DFT results

Task: estimate the HSE06 result for MnAlTeO6 (C2/c).
Answer: calculated direct band gap 2.41 eV and calculated E_g (with SOC) 2.33 eV